Crystal, Symmetry, System, Theory, Result
silver zinc indium selenide AgZn2InSe4, "I-42m, No. 121", "light: sun, lifetime: 1, gap: HSE06, bands: hse06", "a photovoltaic cell's simulation (drift-diffusion, with HSE06's gap and carriers and r2SCAN+rVV10's spectrum)", η_cell under solar irradiation 19.0 %; open-circuit voltage under solar illumination 0.81 V; short-circuit current per unit incident power under solar illumination 298 mA/W; solar cell fill factor in sunlight 78 %
Be2SnGeAs4, "I-4, No. 82", -, "a photovoltaic cell's simulation (drift-diffusion, with HSE06's gap and AMSET on r2SCAN's bands)", η_cell under solar irradiation 7.17 %; solar cell fill factor in sunlight 69 %; short-circuit current per unit incident power under solar illumination 221 mA/W; open-circuit voltage under solar illumination 0.47 V